We ran HSE06 on WPN (P63mc) and found that its unit-cell volume (Z = 2) is 72.90 Å³ and its volume per atom is 12.15 Å³.